DFT results

- SbTeCl [P3m1]: r2SCAN+rVV10 valence-band hole effective mass within the ab plane 0.95 m_e, c-axis hole effective mass 0.48 m_e